First-principles data

Calculations on Bi2NiTiO6 (R3) with r2SCAN+U yield a shear modulus of 49.3 GPa, a Young modulus of 129 GPa, a Poisson ratio (ν) of 0.31, a density of 8.26 g/cm^3, a K of 106 GPa and an elastic anisotropy index Aᵁ of 0.99.
Calculations on Ga4Hf10Sn3 (P31m, no. 157) (no spin) with r2SCAN yield an atomic volume of 20.4 Å^3/atom.
Calculations on AgF5Fr (C2/m, no. 12) with r2SCAN+D3(BJ) yield an electronic density of states near the Fermi level (within about 0.2 eV) of 0.074 states/eV per atom.
Calculations on LaAuZnIn (F-43m) with r2SCAN yield a density of states at the Fermi level with spin-orbit coupling of 0.41 per eV per atom.
Calculations on Ca3Ni4Ge4 (Immm) with r2SCAN yield a spectral width of the indefinite-permittivity range of 0.00 eV and an average interband ε₂ between 800 and 2500 nm of 32.
Calculations on Ca2CuPt3Sb4 (P-4m2, no. 115) with r2SCAN yield a real relative permittivity (n² − k²) at 633 nm of -2.0 and an Im(ε) at 633 nm of 8.0.
Calculations on BaIS (Immm, no. 71) with rVV10 yield a formation energy of -1.88 eV per atom.
Calculations on Au4CuMgZn2 (R-3m, no. 166) with r2SCAN yield a shear modulus of 24.4 GPa, a Young modulus of 68.9 GPa, a Poisson ratio (ν) of 0.41, a density of 13.3 g/cm^3, a K of 127 GPa and an elastic anisotropy index Aᵁ of 9.8.
With r2SCAN, we obtain for Pt11Sn12Sr6 (Ibam, no. 72) a number of 5d electrons per platinum atom in filled states of 9.2, a mean energy of the filled platinum 5d states measured from the Fermi level of -3.47 eV, a number of 5s electrons per tin atom in filled states of 1.5, a mean energy of the filled tin 5s states measured from the Fermi level of -7.67 eV, a number of 5p electrons per tin atom in filled states of 2.9 and a mean energy of the filled tin 5p states measured from the Fermi level of -3.25 eV.
With r2SCAN, we obtain for Rh2Ir (Immm) a Vzz at the Rh nucleus of -0.42 ×10²¹ V/m².
Calculations on the Bi 4f core level of BiSb3Te6 (R-3m, no. 166) (reference: bismuth, in space group 166) with r2SCAN yield an EB measured from E_VBM of 157.77 eV, a binding energy shift ΔEB of 0.77 eV, an initial-state shift of 0.70 eV and a final-state screening contribution to the chemical shift of 0.06 eV.
With r2SCAN, we obtain for Mg5NiPd6 (Immm, no. 71) a plasma frequency ωp of 4.91 eV, a root-mean-square Fermi velocity of 5.89 ×10⁵ m/s, a ρλ of 13.7 ×10⁻¹⁶ Ω m², a lowest plasma frequency ωp of 3.83 eV, a largest intraband plasma frequency of 5.43 eV and an electrical resistivity times electron mean free path (ρ·λ) for transport along the best axis of 11.4 ×10⁻¹⁶ Ω m².
With r2SCAN+rVV10, we obtain for AsSn4Te3 (P4/mmm, no. 123) an electronic DOS at the Fermi energy of 0.39 per eV per atom.
With r2SCAN, we obtain for PrPtSn (P-62m) an atomic volume of 23.4 Å^3/atom.
With r2SCAN, we obtain for the (110) surface of Cu2MnSiS4 (Pmn21) (ending in MnS over CuS) an average surface stress (fxx + fyy)/2 (positive in tension) of -0.3 N/m.
Calculations on AlGeV (P4/nmm, no. 129) with PBEsol+DMFT yield a long-time d-shell moment in the paramagnet (maximum over sites) of 0.276 μB, an instantaneous d-shell moment (maximum over sites) of 1.822 μB and a QP mass enhancement of 1.278.